First-principles data

At the r²SCAN level, monoclinic Ti4Co4SnSb3H (space group Cm) shows a cell volume V (Z = 2) of 407.7 Å³.
At the HSE06 level, tetragonal ordered Nb2Co2GaSb0.5As0.5 (space group I-4) shows a cell volume V of 371.6 Å³ and a number of atoms in the cell of 24.
At the PBEsol level, HfTiPd6 (space group P4/mmm) shows a cell volume V of 239.6 Å³ and a number of formula units Z of 2.
According to r²SCAN+rVV10, rhombohedral ordered AlAs0.5Sb0.5 (space group R3m) has a cell volume V (hexagonal axes) of 311.2 Å³ and a number of atoms in the cell of 12.
At the PBEsol level, GaAlP2 (space group P3m1) shows a cell volume V of 81.15 Å³ and a number of formula units Z of 1.
According to PBEsol, ZrNb2CN2 (space group I4/mmm) has a cell volume V (12 atoms) of 134.0 Å³.
According to SG4, trigonal ordered Mg0.375Hg0.625S0.75Se0.25 (space group P3m1) has a cell volume V of 403.1 Å³ and a number of atoms in the cell of 16.
According to BLYP, cubic Sc2O3 (space group Ia-3) has a cell volume V of 992.0 Å³ and a number of atoms in the cell of 80.
At the PBEsol level, SiSn (space group Amm2) shows a cell volume V of 430.3 Å³ and a number of formula units Z of 8.
At the PET-OMat-S (machine-learned potential) level, wurtzite ZnTe (space group P63mc) shows a cell volume V of 118.3 Å³ and a number of formula units Z of 2.
According to r²SCAN+U, orthorhombic ytterbium manganite (space group Pnma) has a cell volume V (Z = 4) of 219.0 Å³.
According to r²SCAN+rVV10, monoclinic Cd(XeF2)(BF4)2 (space group P21/c) has a cell volume V (Z = 4) of 761.6 Å³ and a volume per atom of 13.60 Å³.